According to r2SCAN+U, Rb2UO4 (I4/mmm) has a cell volume of 265.7 Å³, a number of formula units Z of 2 and a volume per atom of 18.98 Å³.